First-principles data

compound & symmetry & theory & magnetic moment per formula unit [μB] \\
\hline
NiBi$_{2}$ & P6$_{3}$/mmc, hexagonal & OFR2 & 0.00 \\